We ran r²SCAN+rVV10 with HSE06 band edges on a substitutional N impurity at the As site (NAs) in Sr3As4 in Fdd2 (on the 16b lattice site at 0.09, 0.33, 0.48) and found that its charge-state transition level (+/0) referenced to the VBM is 0.23 eV and its charge-state transition level (+/0) under the CBM is 0.91 eV.

When Li on Ca's site in cotunnite-type CaH2 in Pnma is calculated with r²SCAN with HSE06 band edges, the charge-state transition level (+/-) referenced to the VBM is 1.60 eV and the charge-state transition level (+/-) under the CBM is 2.46 eV.

We ran PBE0 on Ga on Mg's site in MgO in Fm-3m and found that its charge-state transition level (+/-) referenced to the VBM is 6.07 eV.

When N on Te's site in MgCd4Te5 in I-4m2 (site 4f at 0 0.5 0.05) is calculated with r²SCAN+rVV10 with HSE06 band edges, the charge-state transition level (0/-) referenced to the VBM is 0.07 eV and the charge-state transition level (0/-) under the CBM is 1.79 eV.

We ran r²SCAN+rVV10 with HSE06 band edges on a vacancy on the C sublattice (VC) in C22H8F8 in P-1 (2i site at (0.37, 0.57, 0.68)) and found that its charge-state transition level (0/-) referenced to the VBM is 2.79 eV, its charge-state transition level (0/-) under the CBM is 0.64 eV, its charge-state transition level (-/2-) referenced to the VBM is 3.41 eV and its charge-state transition level (-/2-) under the CBM is 0.02 eV.

When a substitutional Ba impurity at the Rb site (BaRb) in RbIn5S8 in C2/m is calculated with r²SCAN with HSE06 band edges, the charge-state transition level (+/0) referenced to the VBM is 2.33 eV and the charge-state transition level (+/0) under the CBM is 0.01 eV.

When a substitutional Ni impurity at the Mg site (NiMg) in MgCd2ZnSe4 in I-4 is calculated with HSE06, the charge-state transition level (0/-) referenced to the VBM is 2.07 eV and the charge-state transition level (0/-) under the CBM is 0.15 eV.

When a substitutional Pm impurity at the Cu site (PmCu) in CuBSe2 in Pna2_1 is calculated with r²SCAN with HSE06 band edges (remark: 4f levels left out), the charge-state transition level (2+/+) referenced to the VBM is 1.17 eV, the charge-state transition level (2+/+) under the CBM is 1.44 eV, the charge-state transition level (+/0) referenced to the VBM is 1.49 eV and the charge-state transition level (+/0) under the CBM is 1.11 eV.

When a vacancy on the Al sublattice (VAl) in defect chalcopyrite HgAl2Se4 (on the 2b lattice site at 0, 0, 0.5) is calculated with r²SCAN with HSE06 band edges (remark: further charges may be stable), the charge-state transition level (3+/2+) referenced to the VBM is 0.62 eV, the charge-state transition level (3+/2+) under the CBM is 1.79 eV, the charge-state transition level (2+/+) referenced to the VBM is 0.91 eV, the charge-state transition level (2+/+) under the CBM is 1.50 eV, the charge-state transition level (+/-) referenced to the VBM is 1.18 eV and the charge-state transition level (+/-) under the CBM is 1.23 eV.

We ran DD-RSH-CAM on a substitutional N impurity at the O site (NO) in YMo2SbO9 in C2/c (Wyckoff position 8f (0.19, 0.41, 0.92)) and found that its charge-state transition level (+/0) referenced to the VBM is 1.78 eV, its charge-state transition level (+/0) under the CBM is 3.68 eV, its charge-state transition level (0/-) referenced to the VBM is 2.30 eV and its charge-state transition level (0/-) under the CBM is 3.16 eV.

We ran DD-RSH-CAM on a vacancy on the Sr sublattice (VSr) in strontium lanthanum gallate (SrLaGaO4) in I4mm and found that its charge-state transition level (-/2-) referenced to the VBM is 2.38 eV and its charge-state transition level (-/2-) under the CBM is 3.54 eV.

We ran r²SCAN+rVV10 with HSE06 band edges on a vacancy on the Sb sublattice (VSb) in GST-124 (GeSb2Te4) in R3m (Wyckoff position 3a (0, 0, 0.57)) (remark: Its formation energy is below zero at every Fermi level, so either the crystal takes up this defect in bulk, or a competing phase that would limit it isn't listed) and found that its charge-state transition level (0/-) referenced to the VBM is 0.00 eV, its charge-state transition level (0/-) under the CBM is 0.40 eV, its charge-state transition level (-/2-) referenced to the VBM is 0.00 eV, its charge-state transition level (-/2-) under the CBM is 0.40 eV, its charge-state transition level (2-/3-) referenced to the VBM is 0.01 eV and its charge-state transition level (2-/3-) under the CBM is 0.39 eV.

We ran r²SCAN+rVV10 with HSE06 band edges on Cd on In's site in CdIn4P4Se in R3m (site 3a at 0 0 0.59) and found that its charge-state transition level (0/-) referenced to the VBM is 0.06 eV and its charge-state transition level (0/-) under the CBM is 1.19 eV.

When a substitutional Sn impurity at the Bi site (SnBi) in β-bismuth orthoniobate (2i site at (0.22, 0.17, 0.13)) is calculated with r²SCAN with HSE06 band edges, the charge-state transition level (+/-) referenced to the VBM is 2.51 eV and the charge-state transition level (+/-) under the CBM is 1.33 eV.

We ran r²SCAN on Lu on Hf's site next to a vacancy of O in monoclinic HfO2 in P21/c and found that its charge-state transition level (+/0) referenced to the VBM is 3.11 eV, its charge-state transition level (0/-) referenced to the VBM is 3.78 eV and its charge-state transition level (-/2-) referenced to the VBM is 4.74 eV.

We ran r²SCAN with HSE06 band edges on a Sn antisite on the Ga site (SnGa) in Ga4SnO7 in Pmn2_1 (on the 4b lattice site at 0.24, 0.68, 0.02) and found that its charge-state transition level (+/-) referenced to the VBM is 2.49 eV and its charge-state transition level (+/-) under the CBM is 1.41 eV.

When a substitutional Ti impurity at the W site (TiW) in a-W25O75 (site-averaged) is calculated with r²SCAN (remark: the same calculation in HSE06 failed its lab check; a learned potential made the glass), the charge-state transition level (0/-) referenced to the VBM is 1.21 eV, the charge-state transition level (-/2-) referenced to the VBM is 0.51 eV, the charge-state transition level (2-/3-) referenced to the VBM is 2.77 eV and the charge-state transition level (0/2-) referenced to the VBM is 0.86 eV.

When a vacancy on the Zr sublattice (VZr) in BZO (BaZrO3) in I4/mcm is calculated with r²SCAN with HSE06 band edges, the charge-state transition level (+/0) referenced to the VBM is 1.32 eV, the charge-state transition level (+/0) under the CBM is 3.38 eV, the charge-state transition level (0/4-) referenced to the VBM is 1.41 eV and the charge-state transition level (0/4-) under the CBM is 3.29 eV.

When a vacancy on the Ge sublattice (VGe) in Ca4GeN4 in P2_1/c is calculated with HSE06, the charge-state transition level (-/2-) referenced to the VBM is 2.34 eV and the charge-state transition level (-/2-) under the CBM is 0.12 eV.

We ran HSE06 on a native Ta interstitial (Ta_i) in M-LiTa3O8 (remark: further charges may be stable) and found that its charge-state transition level (2+/+) referenced to the VBM is 4.53 eV and its charge-state transition level (2+/+) under the CBM is 0.45 eV.

When Si on Ga's site in CaGa2O4 in P21/c (site 4e at 0.29 0.61 0.62) is calculated with DD-RSH-CAM, the charge-state transition level (+/0) referenced to the VBM is 6.76 eV and the charge-state transition level (+/0) under the CBM is 0.05 eV.

When a substitutional Si impurity at the Ge site next to a vacancy on the O sublattice (SiGe–VO) in α-quartz germanium oxide is calculated with PBE0 (remark: Si_Ge–v_O(+2) may not be converged), the charge-state transition level (2+/0) referenced to the VBM is 3.36 eV.

We ran HSE06 on F at an interstitial site next to F at an interstitial site (F_i–F_i) in gallium(III) nitride (GaN) and found that its charge-state transition level (-/2-) referenced to the VBM is 2.14 eV and its charge-state transition level (-/2-) under the CBM is 1.06 eV.

When a vacancy on the Cd sublattice (VCd) in ordered Cd0.5Zn0.5Se in P-4m2 is calculated with HSE06 (remark: further charges may be stable), the charge-state transition level (2+/0) referenced to the VBM is 0.39 eV, the charge-state transition level (2+/0) under the CBM is 1.45 eV, the charge-state transition level (0/2-) referenced to the VBM is 0.70 eV and the charge-state transition level (0/2-) under the CBM is 1.14 eV.